Computed values

When Pb3Ti2O5F4 in I4/mmm (at 8 GPa) is calculated with DFT (r2SCAN), the lattice parameter a is 3.862 Å, the cell parameter along the c axis is 22.79 Å, the crystal density is 8.532 g/cm^3, the ⟨dNN⟩ is 2.136 Å, the shortest center-to-vertex distance in the O coordination polyhedron is 1.914 Å and the distance from oxygen to the furthest atom in its first coordination sphere is 1.932 Å.
We ran r2SCAN+rVV10 on C12H24Si3 in Fdd2 and found that its second-order elastic constant C11 is 14.3 GPa, its second-order elastic constant C12 is 6.1 GPa, its second-order elastic constant C13 is 8.0 GPa, its second-order elastic constant C22 is 9.5 GPa, its second-order elastic constant C23 is 7.2 GPa and its second-order elastic constant C33 is 14.9 GPa.